Simulation summary

According to DFT (LDA), Nb₅Mo (space group No. 164) has a V/N of 16.9 A^3/atom. According to r²SCAN+rVV10, V₅Mo (space group No. 12) has a V/N of 13.5 A^3/atom. At the HSE06+SOC level, hole carriers in Pd(NO₃)₂ (space group No. 14) shows a thermopower at room temperature for a doping level of 1e+18 cm⁻³ of 731 uV/K, a thermopower at room temperature for a doping level of 1e+19 cm⁻³ of 533 uV/K, a thermopower at room temperature for a doping level of 1e+20 cm⁻³ of 335 uV/K and a thermopower at room temperature for a doping level of 1e+21 cm⁻³ of 142 uV/K. According to DFT (r2SCAN), BaMgCdBiSb (space group No. 156) has a V/N of 33.5 A^3/atom. According to r²SCAN+rVV10, Ba₃SnO(111) grown on hexagonal Co(0001) has a work of separation W_sep of 2.20 J m⁻², a shortest interatomic distance across the interface of 2.76 Å and a contact potential difference Φ(Ba₃SnO) − Φ(Co) of -2.52 eV. At the r²SCAN+rVV10 level, C₁₆H₁₁CdIN₂O (space group No. 2) shows a hole effective mass along a direction 16° from [11̄1] of 3.0 m_0, a hole effective mass along a direction 23° from [11̄1̄] of 10 m_0 and a hole effective mass along a direction 19° from [110] of 13 m_0. At the Stillinger-Weber (force field) level, Hg₂Cd₄SeTe₅ (space group No. 156) shows an arithmetic mean of the Voigt and Reuss shear moduli of 18.78 GPa, a modulus of elasticity (Hill average) of 49.31 GPa, a C11 of 70.60 GPa, a C12 of 32.59 GPa, a C13 of 28.78 GPa and a C33 of 73.30 GPa. According to DFT (r2SCAN), Fe3Si (space group P63/mmc) has a compression modulus of 168 GPa. At the r²SCAN+rVV10 level, amorphous Hf50Ba24Si18Zr8 oxynitride with 22% N (remark: a learned potential made the glass; this method failed its lab check; its conductivities tend to be low) shows a thermal conductivity at 600 K from Allen-Feldman theory of 0.663 W m⁻¹ K⁻¹. According to hybrid DFT (HSE06), inverse spinel MgFe₂O₄ (space group No. 74) has a maximum absolute local magnetic moment on Fe (atomic-sphere integration) of 3.99 μB. Experimentally, MgFe2O4 (spinel, Fd-3m) has an ordered moment of 2.48 μB (for Fe, Fe3+ on octahedral B site, 14 mol% Mg on A sites, neutron diffraction). According to DFT (r2SCAN), Sc₄CoNi₂Pt (space group No. 166) has a Sc 3d contribution to N(E_F) in states per eV per Sc atom of 0.36, a Co 3d contribution to N(E_F) in states per eV per Co atom of 0.18, a Ni 3d contribution to N(E_F) in states per eV per Ni atom of 0.44 and a Pt 5d contribution to N(E_F) in states per eV per Pt atom of 0.17. At the PBEsol+SOC level, Li₂PtIn (space group No. 216) shows a square root of the mean-square Fermi velocity of 0.88 ×10⁶ m/s, an electron–phonon coupling-weighted log-average phonon energy ħω_log of 10 meV, an Allen–Dynes root-mean-square phonon frequency ω_2 of 20 meV, an Eliashberg function moment 2∫ω α²F(ω) dω of 160 meV², a phonon energy ħω where cumulative λ(ω) reaches λ/2 of 7.3 meV and a highest phonon energy ħω_max of 49 meV. At the DFT (r2SCAN) level, TiCrAu10 (space group Pmma) (2 + 2 superlattice) shows a magnetic moment per atom of 0.43 μB per atom. At the DFT (r2SCAN) level, a dilute Fe solute in V2AlC MAX phase (space group P63/mmc) (remark: it replaces Al) shows a ΔH_soln (at solute saturation) of 0.51 eV, a misfit volume ΔV of -1.4 Å³ per solute atom and a solute magnetic moment of 3.0 μB. According to r²SCAN+U, FeSn3(PO4)6 (space group R3) has an electron effective mass m* of 5.70 m_0. At the hybrid DFT (HSE06) level, AgMgIrF₆ (space group No. 163) shows a calculated energy band gap of 4.05 eV. According to r²SCAN+rVV10, InNb₄Te₄Se₄ (space group No. 160) has a first-order pressure coefficient of the electronic gap of -21.2 meV/GPa, a calculated band-gap deformation potential dE_g/d ln V of 1.20 eV, a calculated volume deformation potential of the minimum direct band gap of -0.01 eV, a d ln μ/d ln V of the magnetic moment μ of 1.83 and a bulk modulus of elasticity of 56.6 GPa. According to r²SCAN+rVV10 with HSE06 band edges, a Zr atom occupying a La lattice site (Zr_La) in LaYTe₃ (space group No. 63) (optimal growth conditions for forming the defect) has a formation energy (charge +1, Fermi level at VBM) of 0.65 eV and a formation energy (charge 0, Fermi level at VBM) of 1.19 eV. According to DFT-PBEsol, Rb₄TeSeS₄ (space group No. 8) has a calculated E_g (direct) of 1.052 eV. At the r²SCAN+rVV10 level, RbGdTeSe (space group No. 160) shows an absolute value of eQV_zz/h at the gadolinium nucleus of 77.3 MHz, a max. NQR freq. (Gd) of 38.7 MHz, an electric field gradient V_zz at Te of 1.66 ×10²¹ V/m², an EFG asymmetry (Te) of 0.01, an electric field gradient V_zz at Se of -1.03 ×10²¹ V/m² and an EFG asymmetry (Se) of 0.04. According to r²SCAN+U+rVV10, BiMnCl6 (space group C2) has a μ_0M_s of 0.22 T. According to DFT (r2SCAN), Sc₃NiRh₂Sn₃ (space group No. 189) has an interband ε_2 at 3 eV of 17 and an interband ε_2 at 5 eV of 8.7. At the r²SCAN+rVV10 level, Tl₂Ag₂USe₄ (space group No. 12) shows a m_h* (∥ b) of 2.9 m_0, a hole effective mass at 6° from the a* axis of 4.5 m_0 and an effective mass of holes at 6° to the c-axis of 7.9 m_0. At the DFT (r2SCAN) level, Zn₂CrN₃ (space group No. 36) shows an rms displacement u_rms of N along [100] at T = 298 K of 0.074 Å, a √⟨u_b²⟩ of N at 298 K of 0.074 Å and a root-mean-square displacement of nitrogen along the c axis at 298 K of 0.076 Å. At the r²SCAN+D3(BJ) level, NbSn₂S₆ (space group No. 12) shows an average distance from the Nb site to its 6 nearest neighbors of 2.491 Å. At the r²SCAN+U+rVV10 level, Cs₃V₂Cl₉ (space group No. 194) (T = 300 K) shows an ω at 50% κ_ph accumulation of 24 cm⁻¹ and an ω at 90% κ_ph accumulation of 60 cm⁻¹. According to r²SCAN+rVV10, a-Si₀.₇₁Al₀.₂₉O₁.₈₅₅ (remark: a learned potential made the glass) has a phonon heat capacity C_v(100 K) in the harmonic approximation of 0.263 J g⁻¹ K⁻¹, a phonon heat capacity C_v(150 K) in the harmonic approximation of 0.418 J g⁻¹ K⁻¹, a phonon heat capacity C_v(200 K) in the harmonic approximation of 0.549 J g⁻¹ K⁻¹, a phonon heat capacity C_v(250 K) in the harmonic approximation of 0.659 J g⁻¹ K⁻¹, a phonon heat capacity C_v(300 K) in the harmonic approximation of 0.750 J g⁻¹ K⁻¹ and a phonon heat capacity C_v(400 K) in the harmonic approximation of 0.888 J g⁻¹ K⁻¹. At the PBEsol+DMFT at 600 K with a fixed double counting level, CrTa7Nb8S8 (space group P4mm) (double counting: fixed, bands: pbesol, kelvin: 600) shows a spectral weight on magnetic ions normalised to the total at the poorer edge of the DMFT energy gap, assigned 0 if there is no gap or a broad band sets it of 0.00 %. At the r²SCAN+SOC level, La₃Si₃Cl₂ (space group No. 12) (remark: The undoped crystal's own electrons and holes change the coefficient by 10 μV/K or more up to 10²¹ per cm³ at 300 K, up to 10²¹ at 600 K and up to 10²¹ at 900 K, and the second set's often at heavier doping and lower temperature too. Those values, of which some even have their sign reversed, hang on the overlap, and on giving electrons and holes the same relaxation time. r2SCAN can close a real gap. HSE06 gives these bands no gap) shows a σ/τ in the direction of maximum conductivity at zero doping and T = 300 K of 170 ×10¹⁸ per Ω m s, a σ/τ in the direction of maximum conductivity at zero doping and T = 600 K of 160 ×10¹⁸ per Ω m s, a σ/τ in the direction of maximum conductivity at zero doping and T = 900 K of 160 ×10¹⁸ per Ω m s, an undoped σ/τ along the second-best conducting axis at room temperature of 33 ×10¹⁸ per Ω m s, an undoped σ/τ along the second-best conducting axis at 600 K of 34 ×10¹⁸ per Ω m s and an undoped σ/τ along the second-best conducting axis at 900 K of 37 ×10¹⁸ per Ω m s. According to DFT-PBEsol, Li₁₅Al₂N₂ (space group No. 156) has a compression modulus of 24 GPa. According to DFT (r2SCAN), Tb₂Ni₂In (space group No. 65) has an electric field gradient V_zz at Ni of 5.38 ×10²¹ V/m², an EFG asymmetry (Ni) of 0.62, an absolute value of eQV_zz/h at the nickel nucleus of 21.1 MHz, a max. NQR freq. (Ni) of 11.2 MHz, an electric field gradient V_zz at In of -11.9 ×10²¹ V/m² and an EFG asymmetry (In) of 0.21. At the r²SCAN+rVV10 level, C₆H₅BrN₂O (space group No. 14) shows an absolute value of eQV_zz/h at the bromine nucleus of 531 MHz and a max. NQR freq. (Br) of 266 MHz.